First-principles data

[r2SCAN meta-GGA] Au7P10I (P-31m, #162): bulk modulus divided by modulus of rigidity = 2.27, compressional wave velocity = 4.28 km s⁻¹, transverse sound velocity = 2.25 km s⁻¹, average sound velocity = 2.52 km s⁻¹, Debye temperature θD = 272 K, glass limit of κ_lat = 0.64 W/(m K)
[r2SCAN meta-GGA] BaAl2O(BO3)2 (R32, #155): bulk modulus divided by modulus of rigidity = 3.25, compressional wave velocity = 6.69 km s⁻¹, transverse sound velocity = 3.12 km s⁻¹, average sound velocity = 3.52 km s⁻¹, Debye temperature θD = 426 K, glass limit of κ_lat = 1.2 W/(m K)
[r2SCAN meta-GGA] Y10Ge3Te3 (P-62m, #189) (remark: metallic, and in good metals electrons carry most of the heat): bulk modulus divided by modulus of rigidity = 1.68, compressional wave velocity = 4.60 km s⁻¹, transverse sound velocity = 2.65 km s⁻¹, average sound velocity = 2.94 km s⁻¹, Debye temperature θD = 295 K, glass limit of κ_lat = 0.63 W/(m K)
[r2SCAN+rVV10] NbPdTe5 (Pnma) (remark: metallic, and in good metals electrons carry most of the heat): bulk modulus divided by modulus of rigidity = 2.27, compressional wave velocity = 2.80 km s⁻¹, transverse sound velocity = 1.47 km s⁻¹, average sound velocity = 1.65 km s⁻¹, Debye temperature θD = 162 K, glass limit of κ_lat = 0.35 W/(m K)
[r2SCAN+U] Ag6MnF12 (R-3, #148) (remark: metallic, and in good metals electrons carry most of the heat): bulk modulus divided by modulus of rigidity = 6.44, compressional wave velocity = 3.69 km s⁻¹, transverse sound velocity = 1.32 km s⁻¹, average sound velocity = 1.50 km s⁻¹, Debye temperature θD = 183 K, glass limit of κ_lat = 0.59 W/(m K)
[r2SCAN meta-GGA] RbMgBO3 (P213): bulk modulus divided by modulus of rigidity = 2.26, compressional wave velocity = 5.41 km s⁻¹, transverse sound velocity = 2.85 km s⁻¹, average sound velocity = 3.19 km s⁻¹, Debye temperature θD = 395 K, glass limit of κ_lat = 1.1 W/(m K)
[r2SCAN+rVV10] ZnC2O4N4H6 (Pc, #7): bulk modulus divided by modulus of rigidity = 1.87, compressional wave velocity = 4.50 km s⁻¹, transverse sound velocity = 2.51 km s⁻¹, average sound velocity = 2.80 km s⁻¹, Debye temperature θD = 414 K, glass limit of κ_lat = 1.3 W/(m K)
[r2SCAN+rVV10] SrCaS2 (R-3m, #166): bulk modulus divided by modulus of rigidity = 1.48, compressional wave velocity = 5.90 km s⁻¹, transverse sound velocity = 3.52 km s⁻¹, average sound velocity = 3.89 km s⁻¹, Debye temperature θD = 396 K, glass limit of κ_lat = 0.84 W/(m K)
[r2SCAN meta-GGA] Ba4Zn3Ga2 (C2/m): bulk modulus divided by modulus of rigidity = 1.95, compressional wave velocity = 2.83 km s⁻¹, transverse sound velocity = 1.56 km s⁻¹, average sound velocity = 1.74 km s⁻¹, Debye temperature θD = 164 K, glass limit of κ_lat = 0.33 W/(m K)
[r2SCAN meta-GGA] Li2PtH6 (Fm-3m): bulk modulus divided by modulus of rigidity = 1.30, compressional wave velocity = 3.75 km s⁻¹, transverse sound velocity = 2.31 km s⁻¹, average sound velocity = 2.55 km s⁻¹, Debye temperature θD = 374 K, glass limit of κ_lat = 1.1 W/(m K)
[r2SCAN meta-GGA] La3Ru3Zn8 (Immm) (remark: metallic, and in good metals electrons carry most of the heat): bulk modulus divided by modulus of rigidity = 2.72, compressional wave velocity = 3.74 km s⁻¹, transverse sound velocity = 1.86 km s⁻¹, average sound velocity = 2.08 km s⁻¹, Debye temperature θD = 233 K, glass limit of κ_lat = 0.58 W/(m K)
[r2SCAN meta-GGA] Ni7InP2 (I4/mmm, #139) (remark: metallic, and in good metals electrons carry most of the heat): bulk modulus divided by modulus of rigidity = 2.60, compressional wave velocity = 5.96 km s⁻¹, transverse sound velocity = 3.00 km s⁻¹, average sound velocity = 3.37 km s⁻¹, Debye temperature θD = 438 K, glass limit of κ_lat = 1.3 W/(m K)
[r2SCAN meta-GGA] CoInTaS3 (P21/m, #11): bulk modulus divided by modulus of rigidity = 1.58, compressional wave velocity = 3.44 km s⁻¹, transverse sound velocity = 2.01 km s⁻¹, average sound velocity = 2.23 km s⁻¹, Debye temperature θD = 244 K, glass limit of κ_lat = 0.56 W/(m K)
[r2SCAN+rVV10] CuC2O2N2H10Cl2 (P-1, #2): bulk modulus divided by modulus of rigidity = 1.76, compressional wave velocity = 4.21 km s⁻¹, transverse sound velocity = 2.39 km s⁻¹, average sound velocity = 2.66 km s⁻¹, Debye temperature θD = 378 K, glass limit of κ_lat = 1.1 W/(m K)
[r2SCAN meta-GGA] YMg2Rh3 (P-3m1, #164) (remark: metallic, and in good metals electrons carry most of the heat): bulk modulus divided by modulus of rigidity = 2.26, compressional wave velocity = 5.07 km s⁻¹, transverse sound velocity = 2.67 km s⁻¹, average sound velocity = 2.99 km s⁻¹, Debye temperature θD = 350 K, glass limit of κ_lat = 0.89 W/(m K)
[r2SCAN+rVV10] NaCl-type TbTe (remark: metallic, and in good metals electrons carry most of the heat): bulk modulus divided by modulus of rigidity = 2.72, compressional wave velocity = 3.60 km s⁻¹, transverse sound velocity = 1.79 km s⁻¹, average sound velocity = 2.01 km s⁻¹, Debye temperature θD = 195 K, glass limit of κ_lat = 0.42 W/(m K)
[r2SCAN meta-GGA] YHfAg6 (Pmm2, #25) (remark: metallic, and in good metals electrons carry most of the heat): bulk modulus divided by modulus of rigidity = 2.96, compressional wave velocity = 3.86 km s⁻¹, transverse sound velocity = 1.86 km s⁻¹, average sound velocity = 2.09 km s⁻¹, Debye temperature θD = 234 K, glass limit of κ_lat = 0.59 W/(m K)
[r2SCAN meta-GGA] Ag2Mn3S6 (C2/m, #12) (remark: metallic, and in good metals electrons carry most of the heat): bulk modulus divided by modulus of rigidity = 2.62, compressional wave velocity = 3.99 km s⁻¹, transverse sound velocity = 2.01 km s⁻¹, average sound velocity = 2.25 km s⁻¹, Debye temperature θD = 252 K, glass limit of κ_lat = 0.63 W/(m K)
[r2SCAN meta-GGA] Ag2SiAs2 (I-42d, #122): bulk modulus divided by modulus of rigidity = 2.81, compressional wave velocity = 4.25 km s⁻¹, transverse sound velocity = 2.09 km s⁻¹, average sound velocity = 2.34 km s⁻¹, Debye temperature θD = 255 K, glass limit of κ_lat = 0.62 W/(m K)
[r2SCAN meta-GGA] Hf3Fe2In (P4/mmm, #123) (remark: metallic, and in good metals electrons carry most of the heat): bulk modulus divided by modulus of rigidity = 2.17, compressional wave velocity = 4.05 km s⁻¹, transverse sound velocity = 2.16 km s⁻¹, average sound velocity = 2.42 km s⁻¹, Debye temperature θD = 275 K, glass limit of κ_lat = 0.68 W/(m K)
[r2SCAN meta-GGA] HfTiGe (I4/mmm) (remark: metallic, and in good metals electrons carry most of the heat): bulk modulus divided by modulus of rigidity = 1.76, compressional wave velocity = 5.10 km s⁻¹, transverse sound velocity = 2.90 km s⁻¹, average sound velocity = 3.22 km s⁻¹, Debye temperature θD = 368 K, glass limit of κ_lat = 0.89 W/(m K)
[r2SCAN+rVV10] La8Ir3Te4S (R-3m, #166) (remark: metallic, and in good metals electrons carry most of the heat): bulk modulus divided by modulus of rigidity = 2.58, compressional wave velocity = 3.63 km s⁻¹, transverse sound velocity = 1.84 km s⁻¹, average sound velocity = 2.06 km s⁻¹, Debye temperature θD = 197 K, glass limit of κ_lat = 0.42 W/(m K)
[r2SCAN meta-GGA] Sc2Au6In (C2/m, #12) (remark: metallic, and in good metals electrons carry most of the heat): bulk modulus divided by modulus of rigidity = 4.31, compressional wave velocity = 3.42 km s⁻¹, transverse sound velocity = 1.44 km s⁻¹, average sound velocity = 1.63 km s⁻¹, Debye temperature θD = 183 K, glass limit of κ_lat = 0.50 W/(m K)
[r2SCAN+rVV10] CuScSb2S5 (Cmc21): bulk modulus divided by modulus of rigidity = 1.41, compressional wave velocity = 3.86 km s⁻¹, transverse sound velocity = 2.33 km s⁻¹, average sound velocity = 2.57 km s⁻¹, Debye temperature θD = 273 K, glass limit of κ_lat = 0.60 W/(m K)